Computed values

Task: estimate the r2SCAN result for orthorhombic Sr₃Ni₂As₃ in Cmcm.
Answer: imaginary part of the interband dielectric function at 0.5 eV 11, imaginary part of the interband dielectric function at 0.75 eV 13, imaginary part of the interband dielectric function at 1 eV 8.7, imaginary part of the interband dielectric function at 1.25 eV 12, imaginary part of the interband dielectric function at 1.5 eV 16 and imaginary part of the interband dielectric function at 2 eV 13

Q: What does r2SCAN+rVV10 give for Sr2Au2Bi3 in C2/m?
A: The imaginary part of the interband dielectric function at 3 eV is 13 and the imaginary part of the interband dielectric function at 5 eV is 6.5.

Q: What does r2SCAN give for tetragonal BaSn in I4₁/amd?
A: The imaginary part of the interband dielectric function at 0.5 eV is 15, the imaginary part of the interband dielectric function at 0.75 eV is 15, the imaginary part of the interband dielectric function at 1 eV is 6.1, the imaginary part of the interband dielectric function at 1.25 eV is 5.3, the imaginary part of the interband dielectric function at 1.5 eV is 7.6 and the imaginary part of the interband dielectric function at 2 eV is 14.

Task: estimate the r2SCAN result for trigonal ZrTaC in P3m1.
Answer: imaginary part of the interband dielectric function at 3 eV 13 and imaginary part of the interband dielectric function at 5 eV 10

Task: estimate the r2SCAN result for orthorhombic MgCuIn in Pnma.
Answer: imaginary part of the interband dielectric function at 0.5 eV 75, imaginary part of the interband dielectric function at 0.75 eV 53, imaginary part of the interband dielectric function at 1 eV 41, imaginary part of the interband dielectric function at 1.25 eV 38, imaginary part of the interband dielectric function at 1.5 eV 22 and imaginary part of the interband dielectric function at 2 eV 9.5

Task: estimate the r2SCAN result for orthorhombic Y₂Pt in Pnma.
Answer: imaginary part of the interband dielectric function at 0.5 eV 64, imaginary part of the interband dielectric function at 0.75 eV 35, imaginary part of the interband dielectric function at 1 eV 19, imaginary part of the interband dielectric function at 1.25 eV 14, imaginary part of the interband dielectric function at 1.5 eV 17 and imaginary part of the interband dielectric function at 2 eV 19

Task: estimate the r2SCAN result for tetragonal SrNb₅O₈ in P4/m.
Answer: imaginary part of the interband dielectric function at 0.5 eV 14, imaginary part of the interband dielectric function at 0.75 eV 5.0, imaginary part of the interband dielectric function at 1 eV 3.9, imaginary part of the interband dielectric function at 1.25 eV 4.3, imaginary part of the interband dielectric function at 1.5 eV 4.4 and imaginary part of the interband dielectric function at 2 eV 11

Task: estimate the r2SCAN result for tetragonal LaNbGe in P4/nmm.
Answer: imaginary part of the interband dielectric function at 0.5 eV 22, imaginary part of the interband dielectric function at 0.75 eV 18, imaginary part of the interband dielectric function at 1 eV 17, imaginary part of the interband dielectric function at 1.25 eV 17, imaginary part of the interband dielectric function at 1.5 eV 19 and imaginary part of the interband dielectric function at 2 eV 21

Q: What does r2SCAN give for monoclinic LaAgC in C2/m?
A: The imaginary part of the interband dielectric function at 3 eV is 6.1 and the imaginary part of the interband dielectric function at 5 eV is 6.1.

Q: What does r2SCAN+rVV10 give for PbSn2Po3 in Immm?
A: The imaginary part of the interband dielectric function at 3 eV is 7.8 and the imaginary part of the interband dielectric function at 5 eV is 1.1.

Task: estimate the r2SCAN result for cubic TaNb₆Bi in Pm3̄.
Answer: imaginary part of the interband dielectric function at 3 eV 19 and imaginary part of the interband dielectric function at 5 eV 11

Q: What does r2SCAN give for cubic Ti₃ON₃ in I4̄3m?
A: The imaginary part of the interband dielectric function at 3 eV is 7.7 and the imaginary part of the interband dielectric function at 5 eV is 7.5.

Q: What does r2SCAN give for Ca2NiCu3Ge4 in P-4m2?
A: The imaginary part of the interband dielectric function at 3 eV is 8.3 and the imaginary part of the interband dielectric function at 5 eV is 8.8.

Task: estimate the r2SCAN result for orthorhombic Ca₃Ga₂Ge₃ in Cmcm.
Answer: imaginary part of the interband dielectric function at 0.5 eV 29, imaginary part of the interband dielectric function at 0.75 eV 25, imaginary part of the interband dielectric function at 1 eV 18, imaginary part of the interband dielectric function at 1.25 eV 9.3, imaginary part of the interband dielectric function at 1.5 eV 10 and imaginary part of the interband dielectric function at 2 eV 15

Task: estimate the r2SCAN+rVV10 result for trigonal LaZnSb in P3m1.
Answer: imaginary part of the interband dielectric function at 3 eV 14 and imaginary part of the interband dielectric function at 5 eV 10

Task: estimate the r2SCAN result for orthorhombic V₂MnB₂ in Immm.
Answer: imaginary part of the interband dielectric function at 0.5 eV 73, imaginary part of the interband dielectric function at 0.75 eV 63, imaginary part of the interband dielectric function at 1 eV 43, imaginary part of the interband dielectric function at 1.25 eV 38, imaginary part of the interband dielectric function at 1.5 eV 36 and imaginary part of the interband dielectric function at 2 eV 21